Computed values

Crystal; Symmetry; Case; experiment; Theory; Remark; Result
chalcopyrite ZnSiP2; I-42d; -0.8% biaxial strain in the (001) plane; unstrained ZnSiP2 (I-42d): smallest direct gap 2.96 eV (298 K); mBJ; -; calculated min. direct gap 2.165 eV
stannite Cu2CdGeSe4; -; -; -; r2SCAN; -; "average linear thermal expansivity at room temperature 9.6 ppm/K; linear thermal expansivity α averaged over the range 300–1000 K 10.1 ppm/K; fully quasi-harmonic thermal expansion coefficient at room temperature 10.1 ppm/K; thermodynamic Gruneisen parameter (300 K) 1.06; thermal pressure coefficient γ_V at room temperature 1.8 MPa/K; ZPE-induced relative change in equilibrium volume 0.44 % of volume"
Os (0001) grown on TaP (001), fit 2; -; -; -; r²SCAN+rVV10; -; "shortest nearest-neighbor distance across the interface 2.65 Å; work function of the film minus that of the substrate 0.952 eV"
D019 Ti3Sn; No. 194; (10-11) surface, 6.9 Å film; -; LDA; -; density of electronic states g(E) within roughly 0.2 eV on either side of the Fermi level 1.509 states/eV per atom
TiNF; Pmmn; -; -; r²SCAN+rVV10; -; "highest phonon frequency ω_max 837 cm-1; highest longitudinal-optic mode frequency at the Brillouin zone centre 789 cm-1; average phonon frequency ⟨ω⟩ 375 cm-1; θ_D (from mean phonon frequency) 719 K; width of the largest phonon bandgap 0 cm-1; vibrational energy at 0 K 69.7 meV per atom"
CuZn (110) deposited on zinc blende-structured BN (110); -; -; -; r²SCAN+rVV10; this method failed its lab check; "work of separation 0.88 J m⁻²; W_ad (capped at 2γ_metal) 0.88 J m⁻²; equilibrium contact angle 117 degrees"
ZnSiAs2 (110) grown on CuBr (110); -; -; -; r²SCAN+rVV10; -; "work of separation 0.91 J m⁻²; distance between the closest film and substrate atoms 2.28 Å; interface dipole potential step 0.06 eV"
triclinic Ca2B8O15; No. 2; -; -; r2SCAN; -; "N_V (300 K) 5.7e+20 cm⁻³; valence-band separation E_v1 − E_v2 within the VBM spin channel 0.05 eV; energy distance to the opposite-spin VBM 0.11 eV"
clinopyroxene ZnSiO3; -; no spin; ZnSiO3 (ilmenite, R-3): density 5.253 g/cm³ (X-ray density, powder X-ray diffraction); r²SCAN+U; -; calculated density 4.24 g cm⁻³
trigonal RbMgAsCl6; No. 149; -; -; r²SCAN+rVV10; -; "EFG V_zz (Cl) 11.6 ×10²¹ V/m²; EFG asymmetry parameter η at the Cl site 0.62; Cl quadrupolar coupling magnitude 22.9 MHz; highest NQR transition frequency for Cl 12.2 MHz"
W3Zr on amorphous HfO2; -; -; -; r2SCAN; a learned potential made the glass; "work function of the separated electrode 3.635 eV; unrelaxed work of adhesion 3.175 J m⁻²"
monoclinic ordered Ba0.2Sr0.8O; No. 12; -; -; r2SCAN; -; cell volume per atom 18.0 A^3/atom
orthorhombic NbCrCo; No. 74; -; -; r2SCAN; -; "mean atoms-in-molecules (AIM) basin volume for Nb 14.6 Å³; mean atoms-in-molecules (AIM) basin volume for Cr 12.0 Å³; mean atoms-in-molecules (AIM) basin volume for Co 13.6 Å³"
orthorhombic YSc2S4; No. 63; -; -; r2SCAN; -; "wavelength at the reflectance minimum 660 nm; R at the reflectance dip 10 %"
CoNiP; Pnma; -; -; r2SCAN; -; "CIELAB lightness L* 77; a* value 2; b* value 5; chroma C* 5"
monoclinic Al4PAsSb2; No. 8; -; -; PBEsol; -; "harmonic mean of the directional hole effective masses 0.213 m₀; G_H 34.19 GPa; isotropic Young's modulus in the Voigt–Reuss–Hill (VRH) scheme 86.89 GPa; ω_max(Γ) of the simulation cell 406.9 cm-1; Poisson's ratio (Voigt–Reuss–Hill average) 0.271; Vickers hardness (empirical model) 5.162 GPa"